Calculated properties

crystal & space group & case & method & result \\
\hline
bromellite (beryllium oxide) & - & hydrogen-lithium pair (H(i)–Li(Be)) & DFT-HSE06 & (+/0) charge transition level above the VBM 0.13 eV; (+/0) charge transition level below the CBM 9.45 eV; (0/2-) charge transition level above the VBM 6.31 eV; (0/2-) charge transition level below the CBM 3.27 eV \\
LiSrCuO2 & P2/c & - & DFT-r2SCAN & E_hull 92 meV atom⁻¹; E_coh 4.48 eV atom⁻¹; density 4.74 g/cm3 \\